BiNiPuO₆ [P3̄1c] was studied in r²SCAN+U, where its hull distance equals 114 meV/atom and its crystal density equals 8.27 g/cm³. Within r²SCAN+U+rVV10, PbMnH₂Cl₈ [C2/m] is found to have a hull distance of 54 meV/atom, a crystal density of 3.29 g/cm³ and a spin-orbit-corrected formation energy per atom of -0.877 eV atom⁻¹. Within r2SCAN, Y₆CmO₁₂ [R3̄] is found to have a hull distance of 14 meV/atom, a cohesive energy per atom of 6.82 eV atom⁻¹, a crystal density of 6.08 g/cm³, a net magnetisation of 4 μB per formula unit and a spin-orbit-corrected formation energy per atom of -3.554 eV atom⁻¹. Within r²SCAN+rVV10, EuGeBr₄ [C2] is found to have a hull distance of 48 meV/atom, a cohesive energy per atom of 3.47 eV atom⁻¹ and a crystal density of 4.58 g/cm³. CsKAsP2 [Fmmm] was studied in r²SCAN+rVV10, where its hull distance equals 6 meV/atom, its cohesive energy per atom equals 2.95 eV atom⁻¹ and its crystal density equals 3.29 g/cm³. K₃InO₃ [P1̄] was studied in r2SCAN, where its hull distance equals 9 meV/atom, its cohesive energy per atom equals 3.49 eV atom⁻¹ and its crystal density equals 3.27 g/cm³. Within r2SCAN, Na₄CdU₃N₈ [R3̄m] is found to have a hull distance of 27 meV/atom, a cohesive energy per atom of 4.71 eV atom⁻¹, a crystal density of 7.40 g/cm³ and a spin-orbit-corrected formation energy per atom of -0.999 eV atom⁻¹. K4BiIn3O8 [R-3m] was studied in r2SCAN, where its hull distance equals 48 meV/atom, its cohesive energy per atom equals 3.91 eV atom⁻¹, its crystal density equals 5.71 g/cm³ and its spin-orbit-corrected formation energy per atom equals -1.657 eV atom⁻¹. Within r2SCAN, erbium ruthenate (Er₂Ru₂O₇) [Fd3̄m] (remark: 4f levels left out) is found to have a hull distance of 0.0 meV/atom, a crystal density of 8.41 g/cm³ and a net magnetic moment excluding 4f moments of 0.00 μB per formula unit. CsCuAl₂Br₈ [P3̄] was studied in r²SCAN+rVV10, where its hull distance equals 24 meV/atom, its cohesive energy per atom equals 3.29 eV atom⁻¹ and its crystal density equals 4.12 g/cm³. MnAlGeO₅ [Pnnm] was studied in r²SCAN+U, where its hull distance equals 0.0 meV/atom and its crystal density equals 4.00 g/cm³. Y₃In₃PaSe₈ [R3̄m] was studied in r²SCAN+rVV10, where its hull distance equals 48 meV/atom, its cohesive energy per atom equals 4.80 eV atom⁻¹, its crystal density equals 5.44 g/cm³ and its spin-orbit-corrected formation energy per atom equals -1.502 eV atom⁻¹. CaPb₂SnS₄ [P2/m] was studied in r²SCAN+rVV10, where its hull distance equals 37 meV/atom, its cohesive energy per atom equals 4.07 eV atom⁻¹, its crystal density equals 5.83 g/cm³ and its spin-orbit-corrected formation energy per atom equals -0.988 eV atom⁻¹. TlZn₃GaO₆ [R3m] was studied in r2SCAN, where its hull distance equals 28 meV/atom, its cohesive energy per atom equals 3.93 eV atom⁻¹, its crystal density equals 7.05 g/cm³ and its spin-orbit-corrected formation energy per atom equals -1.525 eV atom⁻¹. Within r²SCAN+U, Cs₂UOCl₅ [I4mm] is found to have a hull distance of 27 meV/atom and a crystal density of 3.91 g/cm³. Within r2SCAN, Cs₂RhF₆ [I4/mmm] is found to have a hull distance of 0.0 meV/atom, a cohesive energy per atom of 3.82 eV atom⁻¹ and a crystal density of 4.38 g/cm³. Within r²SCAN+U, CsKWF₆ [P3̄1c] is found to have a hull distance of 36 meV/atom and a crystal density of 3.80 g/cm³. Tl₂Pb(TeO₃)₂ [R3̄m] was studied in r²SCAN+rVV10, where its hull distance equals 84 meV/atom, its cohesive energy per atom equals 3.77 eV atom⁻¹, its crystal density equals 7.41 g/cm³ and its spin-orbit-corrected formation energy per atom equals -0.975 eV atom⁻¹. Within r2SCAN, Cu₃OF₅ [Pc] is found to have a hull distance of 73 meV/atom, a cohesive energy per atom of 3.65 eV atom⁻¹ and a crystal density of 5.14 g/cm³. Within r2SCAN, Li₂B₆O₉F₂ [Cc] is found to have a hull distance of 0.0 meV/atom, a cohesive energy per atom of 6.24 eV atom⁻¹ and a crystal density of 2.22 g/cm³. C₆H₈N₂O₂S [P1̄] was studied in r²SCAN+rVV10, where its hull distance equals 224 meV/atom, its cohesive energy per atom equals 4.63 eV atom⁻¹ and its crystal density equals 1.63 g/cm³. Within r²SCAN+rVV10, Ca₂YPaSb₄ [P2/m] is found to have a hull distance of 7 meV/atom, a cohesive energy per atom of 4.46 eV atom⁻¹, a crystal density of 5.97 g/cm³ and a spin-orbit-corrected formation energy per atom of -1.125 eV atom⁻¹. Within r2SCAN, CoInZrS₃ [Cmcm] is found to have a hull distance of 50 meV/atom, a cohesive energy per atom of 4.70 eV atom⁻¹ and a crystal density of 4.76 g/cm³. Within r²SCAN+rVV10, C₁₄H₂₀FNOS [P2₁] is found to have a hull distance of 174 meV/atom, a cohesive energy per atom of 4.56 eV atom⁻¹ and a crystal density of 1.35 g/cm³. Li₂AcReN₄ [Pmn2₁] was studied in r2SCAN, where its hull distance equals 0.0 meV/atom, its cohesive energy per atom equals 5.13 eV atom⁻¹, its crystal density equals 7.31 g/cm³ and its spin-orbit-corrected formation energy per atom equals -0.952 eV atom⁻¹. LiPt(SO4)2 [C2/m] was studied in r2SCAN, where its hull distance equals 38 meV/atom, its cohesive energy per atom equals 4.29 eV atom⁻¹, its crystal density equals 4.69 g/cm³ and its spin-orbit-corrected formation energy per atom equals -1.302 eV atom⁻¹. ZrTeS₄ [Pmn2₁] was studied in r²SCAN+rVV10, where its hull distance equals 106 meV/atom, its cohesive energy per atom equals 4.32 eV atom⁻¹, its crystal density equals 3.99 g/cm³ and its spin-orbit-corrected formation energy per atom equals -0.846 eV atom⁻¹. Within r2SCAN, Ag5AuF8 [I-4] is found to have a hull distance of 45 meV/atom, a cohesive energy per atom of 2.94 eV atom⁻¹, a crystal density of 7.50 g/cm³ and a spin-orbit-corrected formation energy per atom of -1.175 eV atom⁻¹. Na₄TlIn₃O₈ [R3̄m] was studied in r2SCAN, where its hull distance equals 5 meV/atom, its cohesive energy per atom equals 3.98 eV atom⁻¹, its crystal density equals 6.31 g/cm³ and its spin-orbit-corrected formation energy per atom equals -1.701 eV atom⁻¹. Within r²SCAN+rVV10, B2 rubidium chloride is found to have a hull distance of 0.0 meV/atom, a cohesive energy per atom of 3.35 eV atom⁻¹ and a crystal density of 3.42 g/cm³. As measured, RbCl (Fm-3m) has a cohesive energy of 151.6 kcal/mol. As measured, RbCl (cubic, Fm-3m) has a density of 2.797 g/cm³ (single crystal, 300 K). Within r²SCAN+rVV10, K₃Sr₂Cl₇ [I4/mmm] is found to have a hull distance of 136 meV/atom, a cohesive energy per atom of 3.80 eV atom⁻¹ and a crystal density of 2.16 g/cm³. Within r²SCAN+rVV10, K₂ErPuTe₄ [P2/m] (remark: 4f levels left out) is found to have a hull distance of 2 meV/atom, a crystal density of 5.86 g/cm³ and a net magnetic moment excluding 4f moments of 0.00 μB per formula unit.